Simulation summary

| Crystal | Space group | Case | Method | Remark | Result |
|---|---|---|---|---|---|
| polar orthorhombic HfO₂ | No. 29 | pair made of a Ta atom occupying a Hf lattice site and a Si atom occupying a Hf lattice site | r2SCAN | some electrons of Si_Hf–Ta_Hf(-6) may be the host's own; Si_Hf–Ta_Hf(-6) may not be converged; the host may rearrange around Si_Hf–Ta_Hf(-6) | metastable (5-/6-) charge transition level above the VBM 4.94 eV |
| HfZrO4 | Pc | Ga on Hf's site next to interstitial H, an ordered alloy | HSE06 | - | metastable (0/-) charge transition level above the VBM 5.20 eV; metastable (0/-) charge transition level below the CBM 0.38 eV; metastable (-/2-) charge transition level above the VBM 3.41 eV; metastable (-/2-) charge transition level below the CBM 2.17 eV |